First-principles data

r2SCAN with HSE06 band edges predicts that a H interstitial defect in cadmium orthoarsenate (P21/c) (in the growth that favours it most) has a formation energy at the VBM for charge state +1 of -2.26 eV, a formation energy at the VBM for charge state 0 of 1.21 eV and a formation energy at the VBM for charge state -1 of 5.33 eV. r2SCAN with HSE06 band edges predicts that a K-for-Ba substitution in BaAl2Sb2O7 (R32) (in the growth that favours it most) (remark: further charges may be stable) has a formation energy at the VBM for charge state 0 of 2.37 eV and a formation energy at the VBM for charge state -1 of 3.56 eV. r2SCAN+rVV10 with HSE06 band edges predicts that a vacant Bi site in Bi3O2S3 (I4/mmm) (site 4e at 0 0 0.21, in the growth that favours it most) (remark: further charges may be stable) has a formation energy at the VBM for charge state -3 of 2.09 eV. r2SCAN with HSE06 band edges gives Bi vacancy in SrBi2Ta2O9 (Aea2) (in the growth that favours it most) (remark: By its imaginary polar vibration the perfect crystal would distort at 0 K, and these numbers are for the undistorted form) a formation energy at the VBM for charge state +3 of 1.16 eV, a formation energy at the VBM for charge state +2 of 1.10 eV, a formation energy at the VBM for charge state +1 of 2.08 eV, a formation energy at the VBM for charge state 0 of 4.01 eV, a formation energy at the VBM for charge state -1 of 5.88 eV and a formation energy at the VBM for charge state -3 of 8.40 eV. r2SCAN with HSE06 band edges predicts that a Pr-for-Ca substitution in Ca6GaN5 (P63/mcm) (in the growth that favours it most) has a formation energy at the VBM for charge state +1 of -1.27 eV and a formation energy at the VBM for charge state 0 of 0.34 eV. r2SCAN with HSE06 band edges predicts that an As-for-Ge substitution in Ru2Ge3 (Pbcn) (site 8d at 0.07 0.22 0.96, in the growth that favours it most) has a formation energy at the VBM for charge state +1 of 0.01 eV and a formation energy at the VBM for charge state 0 of 0.88 eV. r2SCAN with HSE06 band edges predicts that a Mn-for-Zn substitution in stannite CZGeS (in the growth that favours it most) has a formation energy at the VBM for charge state -1 of 1.92 eV. r2SCAN+rVV10 with HSE06 band edges predicts that a Tm-for-Cd substitution in CdZnSe2 (P3m1) (in the growth that favours it most) has a formation energy at the VBM for charge state +1 of -0.24 eV and a formation energy at the VBM for charge state 0 of 1.50 eV.